Al2CO (space group R-3m) | r2SCAN meta-GGA | enthalpy of formation: -1.49 eV per atom